Sr2SbO2Se2 [C2/m]
functional: r²SCAN
interband ε2 (0.5 eV): 0.00
interband ε2 (0.75 eV): 0.00
interband ε2 (1 eV): 0.00
interband ε2 (1.25 eV): 0.00
interband ε2 (1.5 eV): 0.00
interband ε2 (2 eV): 2.2

Zr3WMn8 [P1]
functional: r²SCAN
states at the Fermi level: 0.86 per eV per atom

Pt5ZnBi [P4/mmm]
functional: r²SCAN
energy of formation: -0.24 eV/atom

Ca2AgAtO6 [R3]
functional: HSE06
calculated band gap: 0.52 eV

HfPtSe3Te [P3m1], (0001) in-plane biaxial strain of -0.75%
functional: HSE06+D3(BJ)
energy relative to the unstrained cell: 1.291 meV/atom
mean in-plane stress, positive in tension: -1.218 GPa

Tb3Ga5O12 garnet
functional: r²SCAN
mean electron mass: 0.34 m_e

hexagonal diamond silicon, V_{Si}, at the defect's most favorable μ limit
functional: r2SCAN with HSE06 band edges
remark: In silicon so small a cell misses the pairing of the vacancy's bonds, so +1 comes out stable, which it isn't, and in r2SCAN the levels were 0.4 eV off
formation energy with Fermi level at valence band top (charge 0): 3.94 eV
formation energy with Fermi level at valence band top (charge -1): 4.42 eV
formation energy with Fermi level at valence band top (charge -2): 5.19 eV
formation energy with Fermi level at valence band top (charge -3): 6.80 eV

Cs2RbAs2Cl9 [P-3m1]
functional: HSE06
calculated band gap: 3.16 eV

uranium trioxide [P212121]
functional: HSE06
bulk modulus in HSE06: 89 GPa
shear modulus in HSE06: 44 GPa
Young's modulus in HSE06: 114 GPa

Ba3PTe [P21/m]
functional: r2SCAN+rVV10
electrons per atom (filled shells, Ba 5p): 6.0
band centre from the Fermi level (filled shells, Ba 5p): -14.16 eV
electrons per atom (filled shells, P 3p): 5.0
band centre from the Fermi level (filled shells, P 3p): -1.56 eV
electrons per atom (filled shells, Te 5s): 1.9
band centre from the Fermi level (filled shells, Te 5s): -11.16 eV

spinel manganese ferrite, temperature: 300
functional: Boltzmann equation in r2SCAN+U
remark: without scattering by spins
mean lattice thermal conductivity in r2SCAN+U at 300 K: 17.52 W/(m K)
lattice thermal conductivity in its worst direction at 300 K by the Boltzmann equation in r2SCAN+U: 17.52 W/(m K)
ratio of the best direction's lattice thermal conductivity to the worst's at 300 K by the Boltzmann equation in r2SCAN+U: 1.00

TiCoPtCu [Pmmm]
functional: r2SCAN with spin–orbit coupling
orbital moments (spins along a, Ti): -0.001 μB

CaAuGaAl [C2/m]
functional: r²SCAN
mean Bader charge (Ca): 1.37 e
mean Bader charge (Au): -2.14 e
mean Bader charge (Ga): -0.19 e
mean Bader charge (Al): 0.96 e

MgAg4Al2 [R-3m]
functional: r²SCAN
field gradient Vzz (Mg): -0.74 ×10²¹ V/m²
field gradient's asymmetry (Mg): 0.00
quadrupole coupling size (Mg): 3.56 MHz
highest NQR line (Mg): 1.07 MHz
field gradient Vzz (Al): 1.17 ×10²¹ V/m²
field gradient's asymmetry (Al): 0.00

HfVSi [I4/mmm]
functional: r²SCAN
sizes of spin moments (with spin-orbit coupling, V): 0.62 μB

Pr3Tl5 [Cmcm]
functional: r²SCAN
reflectance (450 nm): 55 %
reflectance (550 nm): 55 %
reflectance (633 nm): 55 %
reflectance (650 nm): 56 %

Zn2Si [Fm-3m]
functional: HSE06
lowest optical phonon at the zone centre (negative if imaginary): 137.6 cm⁻¹

Sr2Ti2O5 [Pbam]
functional: r2SCAN+U
energy of formation: -3.16 eV/atom

C2H4N4O [P21/c]
functional: r2SCAN with spin–orbit coupling
valence spin splitting: 0.00 meV
valence spin splitting coefficient α: 0.00 eV Å
conduction spin splitting: 0.00 meV
conduction spin splitting coefficient α: 0.00 eV Å

KCr2Cl6 [P-31m]
functional: r2SCAN+U+rVV10
mean Bader basin volume (K): 21.6 Å³
mean Bader basin volume (Cr): 10.1 Å³
mean Bader basin volume (Cl): 30.9 Å³

cubic InSb(100)/tetragonal CdZnTe2(001) [zincblende (100)], fit 4
functional: r2SCAN+rVV10 with dielectric-dependent hybrid r2SCAN band edges
remark: not checked against measurements
valence offset (film less substrate): 0.58 eV
conduction offset (film less substrate): -1.16 eV

ordered Ba0.75Ca0.25Te [P4/mmm]
functional: GGA-PBEsol
mean electron mass: 0.36 m_e

ScInS2 [R3m]
functional: r²SCAN
remark: signs depend on the cell's orientation
piezoelectric stress coefficient (e15): 0.64 C/m²
piezoelectric stress coefficient (e22): -0.41 C/m²
piezoelectric stress coefficient (e31): 1.95 C/m²
piezoelectric stress coefficient (e33): 4.18 C/m²

GaTiSnCl6 [C2]
functional: HSE06
calculated least direct gap: 2.52 eV
calculated band gap with spin-orbit coupling: 2.42 eV

PrNb2Ir2 [I4/mmm]
functional: GGA-PBEsol
bulk modulus: 168 GPa

CeFe4B4 [P42/n]
functional: r²SCAN
states at the Fermi level per eV per atom of its element (Ce 5d): 0.41
states at the Fermi level per eV per atom of its element (Ce 4f): 2.25
states at the Fermi level per eV per atom of its element (Fe 3d): 1.15
states at the Fermi level per eV per atom of its element (B 2p): 0.097

CuAlSnSe4 [I-4], V_{Sn}
functional: HSE06
remark: further charges may be stable
transition level above valence band (0/-2): 1.49 eV
transition level below conduction band (0/-2): 0.09 eV

TiMo2TaO8 [P-6m2]
functional: HSE06
net moment: 0.07 μB/atom

YbPdAg4 [F-43m]
functional: r2SCAN+SOC
volume: 18.9 Å³/atom

I-42d AgGaSe2(110) on P-4m2 AlInP2(100) [zincblende (110)], fit 2
functional: r2SCAN+rVV10 with dielectric-dependent hybrid r2SCAN band edges
remark: this method missed its lab check
valence offset (film less substrate): 0.04 eV
conduction offset (film less substrate): -0.73 eV

Sr2P [R-3m], (11-20) surface, 6.7 Å film
functional: vdW-DF
density of states within about 0.2 eV of the Fermi level: 0.660 states/eV per atom

CeCo2P2 [I4/mmm]
functional: r²SCAN
band centre from the Fermi level (filled shells, P 3p): -4.86 eV